Computed values

When melt-quenched amorphous Hf₀.₅₄Y₀.₃₈Al₀.₀₈O₁.₃₀₉N₀.₃₀₇ is calculated with r²SCAN+rVV10 (remark: a learned potential made the glass), the vibrational entropy at room temperature is 2.49 k_B per atom and the zero point energy E_ZP is 66.0 meV/atom.

We ran r2SCAN on VAgGa [P4/nmm, no. 129] and found that its convex hull distance ΔE_hull is 88 meV/atom, its cohesive energy per atom is 3.57 eV per atom, its DOS at the Fermi level is 0.46 per eV per atom, its unrenormalised electronic heat capacity coefficient is 3.27 mJ/(mol K²) and its density ρ is 8.26 g cm⁻³.

We ran PBEsol+DMFT on Ca2RuNiGe2 [P-4m2] and found that its coefficient of the T-linear term in the electronic heat capacity is 9.384 mJ/(mol K²).

We ran r2SCAN on Ca₅Ga₂Al [I4/mcm, no. 140] and found that its convex hull distance ΔE_hull is 14 meV/atom, its cohesive energy per atom is 2.83 eV per atom, its DOS at the Fermi level is 0.54 per eV per atom, its unrenormalised electronic heat capacity coefficient is 10.24 mJ/(mol K²) and its density ρ is 2.55 g cm⁻³.

We ran r2SCAN on Sr2AgZn5 [Cmcm] and found that its convex hull distance ΔE_hull is 36 meV/atom, its cohesive energy per atom is 1.96 eV per atom, its DOS at the Fermi level is 0.47 per eV per atom, its unrenormalised electronic heat capacity coefficient is 8.88 mJ/(mol K²) and its density ρ is 5.79 g cm⁻³.

We ran PBEsol+DMFT on CsCo₂P₂ [I4/mmm, no. 139] and found that its coefficient of the T-linear term in the electronic heat capacity is 6.990 mJ/(mol K²).

When ScMg [P4/nmm, no. 129] is calculated with r2SCAN, the convex hull distance ΔE_hull is 0.0 meV/atom, the cohesive energy per atom is 2.91 eV per atom, the DOS at the Fermi level is 0.59 per eV per atom, the unrenormalised electronic heat capacity coefficient is 2.80 mJ/(mol K²) and the density ρ is 2.42 g cm⁻³.

We ran r2SCAN on double perovskite NaSm₂IrO₆ and found that its molar heat capacity at constant volume at 50 K is 38 J/(mol K), its molar heat capacity at constant volume at 100 K is 89 J/(mol K), its molar heat capacity at constant volume at 200 K is 162 J/(mol K), its molar heat capacity at constant volume at 298 K is 199 J/(mol K), its molar heat capacity at constant volume at 600 K is 234 J/(mol K) and its molar heat capacity at constant volume at 1000 K is 244 J/(mol K).

When Fe₃AlC [R3̄m, no. 166] is calculated with r2SCAN, the molar heat capacity at constant volume at 50 K is 14.5 J/(mol K), the molar heat capacity at constant volume at 100 K is 49.0 J/(mol K), the molar heat capacity at constant volume at 200 K is 85.0 J/(mol K), the molar heat capacity at constant volume at 298 K is 101.0 J/(mol K), the molar heat capacity at constant volume at 600 K is 117.0 J/(mol K) and the molar heat capacity at constant volume at 1000 K is 122.0 J/(mol K).

We ran PBEsol+DMFT on the Ti₄C₂O(001) surface [C2/m, no. 12] (9.2 Å thick film) and found that its coefficient of the T-linear term in the electronic heat capacity is 16.590 mJ/(mol K²).

We ran r²SCAN+rVV10 on NiPt₂Se₆ [C2/m, no. 12] and found that its convex hull distance ΔE_hull is 30 meV/atom, its cohesive energy per atom is 4.09 eV per atom, its DOS at the Fermi level is 0.11 per eV per atom, its unrenormalised electronic heat capacity coefficient is 2.34 mJ/(mol K²), its density ρ is 7.86 g cm⁻³ and its DFT+SOC formation energy is -0.376 eV per atom.

When LuNiAl [P6̄2m, no. 189] is calculated with r2SCAN, the convex hull distance ΔE_hull is 11 meV/atom, the cohesive energy per atom is 4.82 eV per atom, the DOS at the Fermi level is 0.66 per eV per atom, the unrenormalised electronic heat capacity coefficient is 4.68 mJ/(mol K²) and the density ρ is 8.49 g cm⁻³. When LuNiAl (P-62m) is measured, the Sommerfeld coefficient is 6.39 mJ/(mol K²) (heat capacity).